Computed values

Task: estimate the r2SCAN with spin–orbit coupling result for HfNi₁₂Ga₃ (space group P4/mmm, no. 123).
Answer: magnetocrystalline anisotropy coefficient -0.082 MJ/m³ and spin magnetisation 0.17 T

Q: What does r2SCAN with spin–orbit coupling give for Ni₁₄PtZn (space group Amm2, no. 38)?
A: The magnetocrystalline anisotropy coefficient is 0.25 MJ/m³, the anisotropy energy E_ani is 0.020 meV per magnetic atom, the anisotropy field is 0.93 T, the dimensionless magnetic hardness (κ) is 0.83, the upper bound on (BH)_max is 90 kJ/m³ and the spin magnetisation is 0.67 T.